DFT results

PtIn [C2/m] was studied in r²SCAN, where its energy above hull equals 54 meV/atom, its cohesive energy equals 4.61 eV/atom, its states at Fermi level equals 0.33 per eV per atom, its unenhanced Sommerfeld coefficient equals 1.54 mJ/(mol K²), its density equals 13.65 g/cm³ and its formation energy with spin-orbit coupling equals -0.537 eV/atom.
LaIr2Sn2 [I4/mmm] was studied in r²SCAN, where its energy above hull equals 65 meV/atom, its cohesive energy equals 5.55 eV/atom, its states at Fermi level equals 0.68 per eV per atom, its unenhanced Sommerfeld coefficient equals 8.00 mJ/(mol K²), its density equals 11.43 g/cm³ and its formation energy with spin-orbit coupling equals -0.609 eV/atom.
Ti4InGeN2 [P-6m2] was studied in r²SCAN, where its energy above hull equals 39 meV/atom, its cohesive energy equals 5.58 eV/atom, its states at Fermi level equals 0.53 per eV per atom, its unenhanced Sommerfeld coefficient equals 10.08 mJ/(mol K²) and its density equals 6.24 g/cm³.
Ti2Si [I4/mcm] was studied in PBEsol+DMFT, where its electronic heat capacity coefficient γ equals 4.098 mJ/(mol K²).